Computed values

Q: What does vdW-DF-cx give for LaBr (P-3m1)?
A: The heat of formation is -1.22 eV per atom.